Computed values

Calculations on K2N2Cl (space group C2/m) with HSE06 hybrid DFT yield a unit-cell volume (10 atoms) of 242.7 Å³ and a volume per atom of 24.27 Å³.

With MACE-MPA-0 (machine-learned potential), we obtain for RuCoSi4 (space group C2/m) a unit-cell volume of 332.7 Å³, a number of formula units Z of 4 and a volume per atom of 13.86 Å³.